{"formula": "CsAs", "sg": "P-62m", "xc": "r2SCAN+rVV10", "ΔHf [eV atom⁻¹]": -0.60}
{"formula": "Al2Te3 (aluminum telluride)", "sg": "Cc", "lab value": "Al2Te3 (phase not stated): formation enthalpy -318.8 kJ/mol (298 K)", "xc": "r²SCAN", "ΔHf [eV atom⁻¹]": -0.55}
{"formula": "Zr3Os3BeSi2", "sg": "P-62m", "xc": "r²SCAN", "ΔHf [eV atom⁻¹]": -0.84}
{"formula": "Li4Ce3Se8", "sg": "R-3m", "xc": "r2SCAN+rVV10", "ΔHf [eV atom⁻¹]": -1.59}
{"formula": "Au4Ag2Cd3", "sg": "C2/m", "xc": "GGA-PBEsol", "ΔHf [eV atom⁻¹]": -0.11}
{"formula": "Ag2HgGeSeS3", "sg": "Cm", "xc": "r2SCAN+rVV10", "ΔHf [eV atom⁻¹]": -0.26}
{"formula": "CaMg2Al2", "sg": "I4/mmm", "xc": "HSE06", "ΔHf [eV atom⁻¹]": -0.12}
{"formula": "CsRbK2ZnAs2", "sg": "R3m", "xc": "r²SCAN", "ΔHf [eV atom⁻¹]": -0.58}
{"formula": "KAs2", "sg": "C2/m", "lab value": "KAs2 (phase not stated): formation enthalpy -127.2 kJ/mol (298 K)", "xc": "r2SCAN+rVV10", "ΔHf [eV atom⁻¹]": -0.46}
{"formula": "Co6IrGe4", "sg": "P3m1", "xc": "GGA-PBEsol", "ΔHf [eV atom⁻¹]": -0.10}
{"formula": "Ca2Ni4AgBi3", "sg": "P-4m2", "xc": "GGA-PBEsol", "ΔHf [eV atom⁻¹]": -0.23}
{"formula": "AlGa2Ge", "sg": "P4/mmm", "xc": "GGA-PBEsol", "ΔHf [eV atom⁻¹]": 0.08}